How well do first-principles methods describe fluorite-type AuIn2?

Lattice constant a: experiment: 6.51 Å (CaF2 type); 6.5 Å (C1 (fluorite or antifluorite type)); 6.519 Å (CaF2 type); 6.52 Å (fluorite, 298 K) | calculated: DFT-LDA 6.466 Å; PBE0 6.571 Å; MS2 6.535 Å; rVV10 6.768 Å; vdW-DF3-opt2 6.626 Å; r2SCAN+D3 6.527 Å; DFT (PBE) 6.689 Å; DFT (PBEsol) 6.535 Å; rev-vdW-DF2 6.639 Å; revPBE+D3 6.552 Å; HSE06 hybrid DFT 6.584 Å; RPBE 6.78 Å; LAK 6.742 Å; r2SCAN meta-GGA 6.574 Å
Density: experiment: 10.3 g/cm³ | calculated: r2SCAN meta-GGA 9.99 g/cm³; DFT (PBEsol) 10.15 g/cm³; r2SCAN+rVV10 10.2 g/cm³; DFT (PBE) 9.468 g/cm³; MS2 10.14 g/cm³
Debye temperature: experiment: 187 K (CaF2 type, calorimetric, extrapolated to 0 K) | calculated: DFT (PBEsol) 173.1 K; vdW-DF-cx 165 K; r2SCAN meta-GGA 173 K; RPBE 153 K; r2SCAN+rVV10 178 K; BLYP 129 K; r2SCAN+D4 176 K; DFT (PBE) 157.6 K; HSE06 hybrid DFT 175 K; r2SCAN0 188 K; r2SCANh 174 K; optB88-vdW 148.7 K; PBE0 172 K; DFT-LDA 174 K